| Compound | Space group | Method | Remark | Result |
|---|---|---|---|---|
| Sc$_{2}$HfC$_{2}$I | P6$_{3}$/mmc, #194 | DFT-r2SCAN | - | total magnetic moment 0.00 μB/formula unit |
| thenardite (Na$_{2}$SO$_{4}$) | - | DFT-r2SCAN | - | total magnetic moment 0.00 μB per formula unit |
| Ca2Au6Si3 | R-3c | DFT-r2SCAN | - | total magnetic moment per formula unit 0.00 μB |
| Ta6VW | Cmmm | DFT-r2SCAN | - | net moment 0.00 μB/formula unit |
| MnNiAsP | P3m1, #156 | DFT-r2SCAN | - | total magnetic moment 0.00 μB per formula unit |
| UW23N48 | C222 | r2SCANh | - | net moment 0.00 μB/formula unit |
| CuPO$_{3}$ | Pma2, #28 | DFT-r2SCAN | - | magnetic moment per formula unit 0.00 μB |
| KMnCl3 | Pnma | r2SCAN+U | - | M$_{tot}$ 0.00 μB per formula unit |
| Ca$_{2}$Mg$_{5}$Si$_{4}$ | Immm, #71 | DFT-r2SCAN | - | net moment 0.00 μB/formula unit |
| Sc$_{4}$Zn$_{3}$Al | R-3m, #166 | DFT-r2SCAN | - | total magnetic moment 0.00 μB per formula unit |
| AlB2-type CrB$_{2}$ | - | DFT-PBEsol | other calculations of this phase find no net moment | net magnetic moment 0.60 μB per formula unit |
| VSb$_{4}$ | C2/c, #15 | rMS-RPBEl | another spin order may be lower | M$_{tot}$ per f.u. 1.46 μ_B |
| Ba$_{2}$Cu$_{2}$S$_{3}$ | C2/m, #12 | r2SCAN+rVV10 | - | magnetic moment per formula unit 0.00 μB |
| MnFe$_{3}$Co | Imm2, #44 | DFT-r2SCAN | another spin order may be lower | total magnetic moment 12.56 μB/formula unit |
| Sr$_{2}$Ti$_{6}$O$_{13}$ | C2/m, #12 | r2SCAN+U | - | magnetic moment 0.00 μB per formula unit |
| LaMnCoSn$_{2}$ | P4/nmm, #129 | DFT-r2SCAN | - | net magnetic moment 0.00 μB per formula unit |